Simulation summary

rubidium ruthenium fluoride RbRuF6 (R-3m, #166) by r2SCAN → cell volume (hexagonal axes, Z = 3) 389.5 Å³, volume per atom 16.23 Å³
In2Ga3BSb6 (P3m1) by PET-MAD-S 1.6 (machine-learned potential) → cell volume 348.1 Å³, number of formula units Z 1
IrIn2 intermetallic (C2/m, #12) by r2SCAN → cell volume 242.8 Å³, number of atoms in the cell 12
SrHI3O9 (P2_1/c, #14) by revTPSS → cell volume 846.7 Å³, number of atoms in the cell 56
HfGe2TiO8 (C2/m, #12) by PBEsol → cell volume 249.9 Å³, number of formula units Z 2
Ti5Cu3 intermetallic (Im-3m, #229) by PBEsol → cell volume 230.6 Å³, number of atoms in the cell 16
calcium sulfide CaS3 (Aea2, #41) by r2SCAN → cell volume (Z = 4) 358.3 Å³
potassium thallium copper fluoride KTlCu2F6 (I422, #97) by r2SCAN+U → cell volume (20 atoms) 276.8 Å³
Zr8Au4Zn3Hg intermetallic (Immm, #71) by PET-OMAD-S (machine-learned potential) → cell volume 596.7 Å³, number of formula units Z 2
InPS4 (I-4, #82) by r2SCAN+rVV10 → cell volume 288.7 Å³, number of formula units Z 2
LaAgInGa2 intermetallic (Imm2, #44) by PET-OMat-S (machine-learned potential) → cell volume 228.1 Å³, number of atoms in the cell 10
In2Al2N3As (Pmm2) by BEEF-vdW → cell volume (Z = 1) 127.4 Å³
K7CaSc(CN2)6 (R3m, #160) by r2SCAN → cell volume (hexagonal axes) 1309 Å³, number of atoms in the cell 81, volume per atom 16.16 Å³
Nb3W2Mo4 intermetallic (P-3m1, #164) by r2SCAN → cell volume 147.2 Å³, number of formula units Z 1
Mo4IrRhCu2 intermetallic (P4/mmm, #123) by GAM → cell volume (Z = 1) 115.7 Å³
nickel hafnium titanium oxide Ni2HfTiO6 (R3, #146) by RPBE → cell volume (hexagonal axes, 30 atoms) 335.1 Å³, volume per atom 11.17 Å³